crystal	symmetry	theory	K0 [GPa]
monoclinic V3FeAs4	Pm, no. 6	r²SCAN	98
MoPd8	I4/mmm	r²SCAN	201
hexagonal Sc3CoRuGa4	P-6, no. 174	r²SCAN	113
hexagonal LiCa2AgP2	P-6m2, no. 187	GGA-PBEsol	62
orthorhombic CaMg3O4	Cmmm, no. 65	r²SCAN	149
orthorhombic LiSc(CN2)2	Pbcn, no. 60	r2SCAN+rVV10	76
Cu3VSe2S2	Cmm2	r²SCAN	43
monoclinic Sr3Ge2N2	P21/m, no. 11	r2SCAN+rVV10	57
rhombohedral Fe3Al13	R3c, no. 161	r²SCAN	127
monoclinic Ba3Sr2Ga2	C2/m, no. 12	r²SCAN	15
monoclinic ZnSbF5	Cc, no. 9	r²SCAN	18
cubic Ag2Sb	Fm-3m, no. 225	GGA-PBEsol	75
orthorhombic Y4BSe3	Cmmm, no. 65	r²SCAN	80
triclinic La3Y2In	P-1, no. 2	r²SCAN	36
tetragonal Sr4BiAsO	I4mm, no. 107	r2SCAN+rVV10	45
La12Ni6Ag	Im-3	r²SCAN	38